{"formula": "WMo2Ni", "sg": "I4/mmm", "xc": "PBEsol", "elastic Debye temperature [K]": 296.3}
{"formula": "La₂Pd₂AlInGa₄", "sg": "Pmm2", "xc": "r²SCAN", "elastic Debye temperature [K]": 284.1}
{"formula": "Ra₄BiP₃H₄", "sg": "R3m", "xc": "PBEsol", "elastic Debye temperature [K]": 172.6}
{"formula": "Rb₂InBiI₆", "sg": "R3", "xc": "PBEsol", "elastic Debye temperature [K]": 91.41}
{"formula": "FrCs₃Cl₄", "sg": "Cmmm", "xc": "N12", "elastic Debye temperature [K]": 123.8}
{"formula": "Ac₄N₂S₃", "sg": "C2/m", "xc": "PBEsol", "elastic Debye temperature [K]": 220.1, "hole mass (harmonic mean over directions) [m_e]": 1.258}
{"formula": "Cu₂CdSnSSe₃", "sg": "Cm", "xc": "PBEsol", "elastic Debye temperature [K]": 234.2}
{"formula": "Ga5PSb4", "sg": "R3m", "xc": "PBEsol", "elastic Debye temperature [K]": 271.5}
{"formula": "Sc₂Ni₂Si", "sg": "Immm", "xc": "HSE12s", "elastic Debye temperature [K]": 400.7}
{"formula": "Y₄InSe₂S", "sg": "I4/mmm", "xc": "r²SCAN", "elastic Debye temperature [K]": 322.0}
{"formula": "Sc₂GaAlN₄", "sg": "P3m1", "xc": "PBEsol", "elastic Debye temperature [K]": 569.6}
{"formula": "Cd₃ZnTe₄", "sg": "Pm", "xc": "PBEsol", "elastic Debye temperature [K]": 170.6}